According to r²SCAN, SrMg3TiN4 [Cm] has an E_hull of 35 meV/atom, a cohesive energy of the solid of 4.65 eV/atom and a crystal density of 3.64 g cm⁻³.
According to r²SCAN+U, Fe₄OF₇ [No. 8] has an E_hull of 32 meV/atom and a crystal density of 4.28 g cm⁻³.
According to r²SCAN+rVV10, CsCuUS₃ [No. 63] has an E_hull of 0.0 meV/atom, a cohesive energy of the solid of 4.87 eV/atom and a crystal density of 5.63 g cm⁻³.
At the r²SCAN level, GdAuOSe [No. 67] shows an E_hull of 41 meV/atom, a cohesive energy of the solid of 5.28 eV/atom, a crystal density of 9.73 g cm⁻³ and a heat of formation with spin-orbit effects included of -2.070 eV/atom.
At the r²SCAN level, CuP2O6 [C2/c] shows an E_hull of 31 meV/atom, a cohesive energy of the solid of 5.02 eV/atom and a crystal density of 2.84 g cm⁻³.
At the r²SCAN+U level, manganese(III) sulfate [No. 15] shows an E_hull of 42 meV/atom and a crystal density of 3.11 g cm⁻³. Experiment gives Mn2(SO4)3 (phase not stated) a density of 3.24 g/cm³ (288 K).
According to r²SCAN+rVV10, Rb3AcU2Te6 [C2/m] has an E_hull of 4 meV/atom, a cohesive energy of the solid of 4.19 eV/atom, a crystal density of 5.90 g cm⁻³ and a heat of formation with spin-orbit effects included of -1.383 eV/atom.
At the r²SCAN+U level, LiMn2P3O10 [P21/m] shows an E_hull of 0.0 meV/atom and a crystal density of 3.35 g cm⁻³.
At the r²SCAN+U level, CoCr₂TiO₆ [No. 146] shows an E_hull of 56 meV/atom and a crystal density of 5.09 g cm⁻³.
According to r²SCAN+rVV10, Sc(NO₃)₂(OH)·3H₂O [No. 2] has an E_hull of 0.0 meV/atom, a cohesive energy of the solid of 4.13 eV/atom and a crystal density of 2.11 g cm⁻³. Measurements on it find a density of 1.889 g/cm³ (triclinic).
At the r²SCAN+rVV10 level, Rb₂Tm₂NpSe₆ [No. 12] (remark: 4f levels left out) shows an E_hull of 8 meV/atom, a crystal density of 5.77 g cm⁻³ and a net magnetic moment excluding 4f moments of 0.00 μB per formula unit.
According to r²SCAN+rVV10, C12H26Cl2N2O2 [P-1] has an E_hull of 115 meV/atom, a cohesive energy of the solid of 4.22 eV/atom and a crystal density of 1.41 g cm⁻³.